First-principles data

Compound; Symmetry; Theory; Convex hull distance ΔE_hull [meV/atom]; Cohesive energy per atom [eV per atom]; Density of states at the Fermi energy [per eV per atom]; γ_bare [mJ/(mol K²)]; Mass density [g/cm^3]
Sr3YIn4; P4/mmm; DFT (r2SCAN); 22; 2.94; 0.55; 10.40; 5.35